Computed values

Compound & Symmetry & Theory & Result \\
\hline
Zr$_{2}$Pd$_{3}$Zn$_{2}$ & C2/m & r2SCAN & electric field gradient V$_{zz}$ at Zr 4.64 ×10²¹ V/m²; η of the EFG at Zr 0.76; absolute value of eQV_zz/h at the zirconium nucleus 19.8 MHz; highest NQR transition frequency for Zr 5.44 MHz; electric field gradient V$_{zz}$ at Zn -3.90 ×10²¹ V/m²; η of the EFG at Zn 0.13 \\
ScZrCu2Sn2 & P3m1 & r2SCAN & electric field gradient V$_{zz}$ at Sc -2.27 ×10²¹ V/m²; η of the EFG at Sc 0.00; absolute value of eQV_zz/h at the scandium nucleus 12.1 MHz; highest NQR transition frequency for Sc 2.59 MHz; electric field gradient V$_{zz}$ at Zr -5.57 ×10²¹ V/m²; η of the EFG at Zr 0.00 \\